Calculated properties

When non-crystalline O63.64Y18.18Si18.18 is calculated with r2SCAN+rVV10 (remark: a learned potential made the glass), the S_vib(300 K) is 2.09 k_B per atom and the energy of zero-point motion is 83.7 meV/atom.
When ZnAg6Mg2 (P42/mnm, No. 136) is calculated with r²SCAN, the E above hull is 5 meV/atom, the cohesion energy is 2.57 eV atom⁻¹, the DOS at the Fermi level is 0.23 per eV per atom, the bare Sommerfeld coefficient is 4.95 mJ/(mol K²) and the D_calc is 8.24 g/cm^3.
When Mn12Er2P7 (P-6, No. 174) is calculated with r²SCAN, the E above hull is 0.0 meV/atom, the DOS at the Fermi level is 0.54 per eV per atom, the bare Sommerfeld coefficient is 26.9 mJ/(mol K²), the D_calc is 6.88 g/cm^3 and the net moment of the non-4f electrons is 0.00 μB per formula unit.
When Co3U2Si (P63/mmc, No. 194) is calculated with r²SCAN, the E above hull is 0.0 meV/atom, the cohesion energy is 5.35 eV atom⁻¹, the DOS at the Fermi level is 0.83 per eV per atom, the bare Sommerfeld coefficient is 11.76 mJ/(mol K²), the D_calc is 13.39 g/cm^3 and the formation enthalpy with spin-orbit coupling is -0.424 eV atom⁻¹.
We ran r2SCAN+rVV10 on LiBH4·H2O (P21/c, No. 14) and found that its vibrational entropy S_vib at T = 50 K is 7.2 J/(mol K), its vibrational entropy S_vib at T = 100 K is 26.1 J/(mol K), its vibrational entropy S_vib at T = 200 K is 68.4 J/(mol K), its vibrational entropy S_vib at T = 298 K is 104.4 J/(mol K), its vibrational entropy S_vib at T = 600 K is 190.8 J/(mol K) and its vibrational entropy S_vib at T = 1000 K is 272.7 J/(mol K).
We ran r²SCAN on ZnTi3C2 MAX phase and found that its E above hull is 31 meV/atom, its cohesion energy is 5.90 eV atom⁻¹, its DOS at the Fermi level is 0.33 per eV per atom, its bare Sommerfeld coefficient is 4.62 mJ/(mol K²) and its D_calc is 5.14 g/cm^3.
We ran r²SCAN on Ti3InC2 (P63/mmc) and found that its E above hull is 0.0 meV/atom, its cohesion energy is 6.17 eV atom⁻¹, its DOS at the Fermi level is 0.27 per eV per atom, its bare Sommerfeld coefficient is 3.90 mJ/(mol K²) and its D_calc is 5.84 g/cm^3.
We ran r²SCAN on AgSbTeO6 (P-31c, No. 163) and found that its vibrational entropy S_vib at T = 50 K is 22.5 J/(mol K), its vibrational entropy S_vib at T = 100 K is 60.3 J/(mol K), its vibrational entropy S_vib at T = 200 K is 129.6 J/(mol K), its vibrational entropy S_vib at T = 298 K is 189.0 J/(mol K), its vibrational entropy S_vib at T = 600 K is 321.3 J/(mol K) and its vibrational entropy S_vib at T = 1000 K is 430.2 J/(mol K).
When IrIn2O5 (C2/m, No. 12) is calculated with PET-MAD, harmonic, at constant volume, on a structure that the potential relaxed and DFT didn't, the harmonic heat capacity at 298 K by a learned potential is 153.6 J/(mol K).
When MgY2Si2 (P4/mbm, No. 127) is calculated with r²SCAN, the E above hull is 0.0 meV/atom, the cohesion energy is 4.64 eV atom⁻¹, the DOS at the Fermi level is 0.29 per eV per atom, the bare Sommerfeld coefficient is 3.40 mJ/(mol K²) and the D_calc is 3.94 g/cm^3.
We ran r²SCAN on SrGeF (R-3m, No. 166) and found that its isochoric molar heat capacity at 50 K is 19.8 J/(mol K), its isochoric molar heat capacity at 100 K is 45.9 J/(mol K), its isochoric molar heat capacity at 200 K is 65.1 J/(mol K), its isochoric molar heat capacity at 298 K is 70.2 J/(mol K), its isochoric molar heat capacity at 600 K is 73.5 J/(mol K) and its isochoric molar heat capacity at 1000 K is 74.4 J/(mol K).
We ran r²SCAN on Rh6Sn3B2Bi2 (P-62m, No. 189) and found that its E above hull is 34 meV/atom, its cohesion energy is 4.95 eV atom⁻¹, its DOS at the Fermi level is 0.40 per eV per atom, its bare Sommerfeld coefficient is 12.2 mJ/(mol K²), its D_calc is 10.71 g/cm^3 and its formation enthalpy with spin-orbit coupling is -0.360 eV atom⁻¹.
When InRuMg2 (P63/mmc, No. 194) is calculated with PBEsol+DMFT, the electronic specific-heat coefficient γ is 4.504 mJ/(mol K²).
When AuMgSr6 (Amm2, No. 38) is calculated with r²SCAN, the E above hull is 67 meV/atom, the cohesion energy is 2.17 eV atom⁻¹, the DOS at the Fermi level is 0.87 per eV per atom, the bare Sommerfeld coefficient is 16.40 mJ/(mol K²), the D_calc is 3.35 g/cm^3 and the formation enthalpy with spin-orbit coupling is -0.182 eV atom⁻¹.
We ran r²SCAN on Sr2Ca2P2O (I4/mmm) and found that its isochoric molar heat capacity at 50 K is 43.4 J/(mol K), its isochoric molar heat capacity at 100 K is 99.4 J/(mol K), its isochoric molar heat capacity at 200 K is 144.9 J/(mol K), its isochoric molar heat capacity at 298 K is 159.6 J/(mol K), its isochoric molar heat capacity at 600 K is 170.8 J/(mol K) and its isochoric molar heat capacity at 1000 K is 172.9 J/(mol K).
When Ni5Sb2 with 4/20 substitution of Ni atoms by Fe and 2/8 substitution of Sb atoms by Sn is calculated with r²SCAN (remark: it fails the test of stability), the volumetric change from elements to compound is -17.29 %, the Δ_fH is -0.0746 eV/atom and the energy above competing phases is 0.1288 eV/atom.
When the Co5Ir (010) surface (Cm, No. 8) (film 3.8 angstroms in thickness) is calculated with PBEsol+DMFT, the electronic specific-heat coefficient γ is 187.32 mJ/(mol K²).
We ran r2SCAN+rVV10 on copper chromium thiophosphate (CuCrP2S6) (P21/c, No. 14) and found that its vibrational entropy S_vib at T = 50 K is 23 J/(mol K), its vibrational entropy S_vib at T = 100 K is 73 J/(mol K), its vibrational entropy S_vib at T = 200 K is 172 J/(mol K), its vibrational entropy S_vib at T = 298 K is 250 J/(mol K), its vibrational entropy S_vib at T = 600 K is 408 J/(mol K) and its vibrational entropy S_vib at T = 1000 K is 532 J/(mol K).
When Ti4NbCo5 (P4/mmm) is calculated with PBEsol+DMFT, the electronic specific-heat coefficient γ is 49.31 mJ/(mol K²).
We ran r²SCAN on SnInAg2Ba (Imm2, No. 44) and found that its E above hull is 26 meV/atom, its cohesion energy is 3.08 eV atom⁻¹, its DOS at the Fermi level is 0.45 per eV per atom, its bare Sommerfeld coefficient is 5.25 mJ/(mol K²), its D_calc is 7.17 g/cm^3 and its formation enthalpy with spin-orbit coupling is -0.399 eV atom⁻¹.
When AuBS2 (P21) is calculated with PBEsol, the lowest Γ-point phonon frequency excluding acoustic modes (imaginary reported as negative) is 56.60 cm-1, the isotropically averaged linear thermal expansion coefficient (TEC) at 300 K is 9.268 ×10⁻⁶ K⁻¹, the Gruneisen gamma at 300 K is 0.884, the C_p at 300 K is 80.84 J/(mol K) and the entropy S at T = 298.15 K is 106.84 J/(mol K).
We ran r²SCAN on Sc4SiC2Sb (P-6m2, No. 187) and found that its E above hull is 61 meV/atom, its cohesion energy is 5.57 eV atom⁻¹, its DOS at the Fermi level is 0.27 per eV per atom, its bare Sommerfeld coefficient is 5.12 mJ/(mol K²), its D_calc is 4.27 g/cm^3 and its formation enthalpy with spin-orbit coupling is -0.754 eV atom⁻¹.
We ran r2SCAN+rVV10 on La8SnBi5 (I-4) and found that its E above hull is 11 meV/atom, its cohesion energy is 4.67 eV atom⁻¹, its DOS at the Fermi level is 0.66 per eV per atom, its bare Sommerfeld coefficient is 21.8 mJ/(mol K²), its D_calc is 7.91 g/cm^3 and its formation enthalpy with spin-orbit coupling is -1.086 eV atom⁻¹.
We ran r²SCAN on GaZnCuF6 (P-31c, No. 163) and found that its E above hull is 118 meV/atom, its cohesion energy is 3.84 eV atom⁻¹, its DOS at the Fermi level is 0.05 per eV per atom, its bare Sommerfeld coefficient is 0.99 mJ/(mol K²) and its D_calc is 4.83 g/cm^3.